## NaFe3C4O12 [R32]
r2SCAN+U results
volume of the unit cell (hexagonal axes): 618.6 Å³
number of formula units Z: 3

## FeMn3B4 [Pm]
BEEF-vdW results
unit cell volume (Z = 1): 66.40 Å³

## NbGeC2 [P3m1]
r²SCAN results
unit cell volume: 210.4 Å³
number of atoms in the cell: 16

## Al2PbO4 [Ama2]
r2SCAN+rVV10 results
unit cell volume: 389.5 Å³
number of atoms in the cell: 28
volume per atom: 13.91 Å³

## LiGeON [Pnma]
r²SCAN results
unit cell volume: 175.4 Å³
number of atoms in the cell: 16

## C15 CaPt2 [Fd-3m]
SevenNet-0 (machine-learned potential) results
cell volume V: 461.9 Å³
number of formula units Z: 8
volume per atom: 19.25 Å³

## brucite-type MnO2H2
r2SCAN+U+rVV10 results
unit cell volume (Z = 1): 43.70 Å³

## Pd2YGe2 [P4/nmm]
PET-OMat-S (machine-learned potential) results
unit cell volume (10 atoms): 186.8 Å³
volume per atom: 18.68 Å³

## Cd6SeTe5 [R3]
vdW-DF3-opt2 results
volume of the conventional unit cell (hexagonal axes): 1216 Å³
number of atoms in the cell: 36

## Zr4CSb4 [I4/mmm]
PBEsol results
conventional cell volume: 537.8 Å³
number of formula units Z: 2

## Ni2YB2C [I4/mmm]
vdW-DF2 results
unit cell volume: 138.4 Å³
number of atoms in the cell: 12

## Ga4Ti2Y [I4/mmm]
PBEsol results
conventional cell volume: 240.1 Å³
number of atoms in the cell: 14
volume per atom: 17.15 Å³

## In5P8S5 [C2]
optB86b-vdW results
unit-cell volume (Z = 4): 1761 Å³

## Cd5S2Se3 [I-4m2]
LDA results
unit cell volume (20 atoms): 524.7 Å³

## Pt3Mo3C [C2/m]
r²SCAN results
unit cell volume: 1170 Å³
number of atoms in the cell: 84
volume per atom: 13.93 Å³

## IrRu3O8 [Immm]
r²SCAN results
cell volume V (Z = 2): 252.0 Å³